Simulation summary

With r2SCAN, we obtain for IrPS [#198] a unit cell volume (12 atoms) of 182.0 Å³.

Calculations on Pb3SnTi2O9 [P4/mmm] with PBEsol yield a cell volume of 188.5 Å³ and a number of atoms in the cell of 15.

Calculations on Ba₄Sr₃MgSi₄ [#6] with r2SCAN yield a cell volume (Z = 1) of 409.4 Å³.

With PBE+U, we obtain for EuGa2Se4 [Cccm] a unit cell volume (Z = 4) of 773.6 Å³ and a volume per atom of 27.63 Å³.

With PBEsol, we obtain for ZrGeO₄ [#141] a volume of the unit cell of 281.8 Å³, a number of formula units Z of 4 and a volume per atom of 11.74 Å³.

With PBEsol, we obtain for TaRu [P4/mmm] a cell volume of 30.99 Å³ and a number of atoms in the cell of 2.

Calculations on Ge₄SeTe₂S [#8] with PET-MAD-S 1.6 (machine-learned potential) yield a unit cell volume of 828.8 Å³ and a number of atoms in the cell of 32.

Calculations on Heusler TiCo2Mn [Fm-3m] with SevenNet-0 (machine-learned potential) yield a volume of the unit cell of 200.6 Å³ and a number of formula units Z of 4.

Calculations on NaMg₂Bi₂ [#12] with r2SCAN+rVV10 yield a conventional cell volume (10 atoms) of 291.7 Å³ and a volume per atom of 29.17 Å³.

With r2SCAN+rVV10, we obtain for Ag5Sc2Cl12 [C2/m] a volume of the unit cell of 888.8 Å³ and a number of atoms in the cell of 38.

With SevenNet-l3i5 (machine-learned potential), we obtain for Ga₂CO [#156] a unit cell volume (4 atoms) of 51.28 Å³ and a volume per atom of 12.82 Å³.

Calculations on K₂Cu₃GaSe₄ [#21] with r2SCAN+rVV10 yield a unit cell volume of 430.6 Å³ and a number of formula units Z of 2.

With PBEsol, we obtain for Y₄V₃GaO₁₂ [#2] a unit-cell volume (20 atoms) of 218.7 Å³.

With r2SCAN, we obtain for W2Mo4RuAg [Pmmm] a cell volume V of 124.8 Å³ and a number of formula units Z of 1.

Calculations on K₂Cd₂F₄BrCl [#107] with r2SCAN yield a cell volume V (Z = 2) of 438.9 Å³.

Calculations on Sc2GeC [R3m] with MACE-MPA-0 (machine-learned potential) yield a unit-cell volume (hexagonal axes) of 199.7 Å³, a number of formula units Z of 3 and a volume per atom of 16.65 Å³.

Calculations on Tl₄GeS₄ [#9] with r2SCAN+rVV10 yield a conventional cell volume of 982.8 Å³, a number of atoms in the cell of 36 and a volume per atom of 27.30 Å³.

With optB86b-vdW, we obtain for K₂WO₄ [#12] a unit cell volume of 509.0 Å³, a number of atoms in the cell of 28 and a volume per atom of 18.18 Å³.

With r2SCAN+rVV10, we obtain for Y₄As₃ [#166] a volume of the conventional unit cell (hexagonal axes, Z = 3) of 557.1 Å³ and a volume per atom of 26.53 Å³.

Calculations on PbCaZrHfO₆ [#216] with PBE yield a volume of the unit cell (40 atoms) of 569.5 Å³ and a volume per atom of 14.24 Å³.

Calculations on c-BP with SevenNet-0 (machine-learned potential) yield a cell volume (8 atoms) of 93.09 Å³ and a volume per atom of 11.64 Å³.

Calculations on HfZrN₂ [#187] with r2SCAN yield a unit cell volume of 47.15 Å³, a number of atoms in the cell of 4 and a volume per atom of 11.79 Å³.

Calculations on BaBiTaO₆ [#188] with r2SCAN yield a unit cell volume (18 atoms) of 299.3 Å³ and a volume per atom of 16.63 Å³.

Calculations on Ag4S3 [I41/amd] with r2SCAN yield a unit-cell volume of 679.2 Å³, a number of formula units Z of 4 and a volume per atom of 24.26 Å³.

With PBEsol, we obtain for AuLi [#194] a unit cell volume (Z = 2) of 72.22 Å³.

With r2SCAN+U, we obtain for LiV₃O₃F₇ [#1] a unit cell volume (Z = 2) of 334.3 Å³ and a volume per atom of 11.94 Å³.

Calculations on Sr₃TeO₆ [#148] with r2SCAN yield a unit cell volume (hexagonal axes, Z = 6) of 971.4 Å³.

With OFR2, we obtain for Ti₂VPd [#131] a unit-cell volume (Z = 2) of 119.3 Å³.

Calculations on MnFeAs [P4/nmm] with PBE yield a volume of the unit cell (6 atoms) of 80.96 Å³.

With RPBE+D3, we obtain for Ga₄As₃N [#215] a unit-cell volume (Z = 1) of 162.0 Å³.

Calculations on LaScO₃ [#194] with r2SCAN yield a volume of the conventional unit cell of 150.8 Å³ and a number of formula units Z of 2.

With r2SCAN, we obtain for Mo3W5 [Im-3m] a unit cell volume of 253.0 Å³ and a number of formula units Z of 2.